ZrSn2Se6 (P-31m), sheet, 2 layers by rVV10 (remark: doubtful: the cells may differ in a second way, such as a distortion that only some of them made, so their differences needn't come from the stated change) → cleavage energy 0.4 J/m2
CaWO4 (I41/a), +3.38% shear strain between [110] and [001] by hybrid DFT (HSE06) → mean distance to the nearest neighbour 1.885 Å, shortest distance from W to its first shell of neighbours 1.778 Å, longest distance from W to its first shell of neighbours 1.783 Å
Ti4Ge2CN (P-3m1) by DFT (r2SCAN) (remark: metallic, and in good metals electrons carry most of the heat) → bulk over shear modulus 1.59, longitudinal sound speed 7.46 km/s, transverse sound speed 4.37 km/s, mean sound speed 4.84 km/s, Debye temperature 613 K, minimum lattice thermal conductivity 1.6 W/(m K)
Sr2Fe2OS2Cl2 (I4/mmm), uniaxial [001] strain of +2% by optB86b-vdW → magnetic moment 0.9 μB/atom
Ba3Au4Sb2 (C2/m) by r2SCAN+rVV10 → mean Bader basin volume (Ba) 26.9 Å³, mean Bader basin volume (Au) 29.9 Å³, mean Bader basin volume (Sb) 33.7 Å³
CrCl3·6H2O (R-3c) by r2SCAN+U+rVV10 → other spins edge below the valence band top 0.00 eV, other spins edge above the conduction band bottom 0.56 eV
CsKCd2P2 (P-3m1), (11-20) surface, film thickness 4.4 Å by DFT (r2SCAN) → surface ionization energy 2.4 eV
Y2Be2SiO7 (P-421m) by a fit to the RPA's screening (on r2SCAN's bands) → inverse range of the screening 1.46 Å⁻¹
La2GeS5 (P21/c), calculated at 300 K by DFT (r2SCAN) → lattice thermal conductivity 1.6 W/(m K), isotopically pure lattice thermal conductivity 1.6 W/(m K), lattice thermal conductivity in 100 nm grains 1.1 W/(m K), lattice thermal diffusivity 1.0 mm²/s, isochoric heat capacity 1.58 MJ/(m³ K), heat capacity weighted anharmonic linewidth percent of frequency 2.1
Sc4HfPt5 (P4/mmm) by DFT (r2SCAN) → daylight through a 10 nm film 57 %, width of hyperbolic range 0.00 eV, mean interband ε2 from 800 to 2500 nm 9.6
Y6ScInN8 (P2/m), -1.6% uniaxial strain along [100] by DFT (r2SCAN) → hole mass (harmonic mean over directions) 0.521 m_e, energy relative to the unstrained cell 3.407 meV/atom, uniaxial stress, positive in tension -4.713 GPa
groutite (MnO(OH)) by r2SCAN+U → rms displacement along one axis at 298 K (Mn) 0.069 Å, rms displacement along one axis at 298 K (O) 0.079 Å, rms displacement along one axis at 298 K (H) 0.133 Å
(NH4)2Cu(PO3F)2·2H2O (C2/m) by r2SCAN+rVV10 shifted to the HSE06 gap → refractive index at long wavelengths 1.51, electronic permittivity 2.28, refractive index at 589 nm 1.52, birefringence at long wavelengths 0.053, birefringence at 589 nm 0.057, Abbe number 78
Sr2YZrO6 (P21/c) by DFT (r2SCAN) → shear modulus 58.7 GPa, Young's modulus 153 GPa, Poisson ratio 0.30, density 5.06 g/cm³, hydrostatic bulk modulus 127 GPa, universal anisotropy index 0.08
In2AlGaS4 (Cm), -0.5% (010) biaxial strain by DFT (r2SCAN) → lowest optical phonon at the zone centre (negative if imaginary) 32.77 cm⁻¹, mean electronic relative permittivity 7.920, long-wavelength refractive index (mean over directions) 2.814
Zr6IrAs2 (P-62m) by DFT (r2SCAN) → formation energy -0.9 eV/atom
Li3PrBi2 (P-3m1) by DFT (r2SCAN) (remark: 4f levels left out) → calculated band gap 0.0 eV
BaCa5Te6 (C2/m), La on Ca's site, site 4g at 0 0.33 0 by r2SCAN+rVV10 with HSE06 band edges (remark: further charges may be stable) → transition level below conduction band (+1/0) 0.04 eV
WFePd14 (P4/mmm) by DFT (r2SCAN) → field gradient Vzz (W) -3.15 ×10²¹ V/m², field gradient's asymmetry (W) 0.00, field gradient Vzz (Fe) -2.10 ×10²¹ V/m², field gradient's asymmetry (Fe) 0.00
K4Pu2Br9 (P-3c1) by r2SCAN+U → nearest neighbours (Pu–Br) 2.91 Å, nearest neighbours (K–Br) 3.25 Å
NiRh4Ga5 (P4/mmm) by DFT (r2SCAN) → colour CIELAB (L*) 74, colour CIELAB (a*) -1, colour CIELAB (b*) 0.00, colour CIELAB (C*) 1
YSc2GaO (P4/mmm) by DFT (r2SCAN) → reflectance (450 nm) 54 %, reflectance (550 nm) 54 %, reflectance (633 nm) 59 %, reflectance (650 nm) 59 %
BaPd2Si2 (Cmcm), (111) surface, Si termination above Pd by DFT (r2SCAN) → outer atoms move out from slab middle (Si) -0.12 Å
Y2Se2S (Immm) by DFT (r2SCAN) → shear modulus 28 GPa, Young's modulus 70 GPa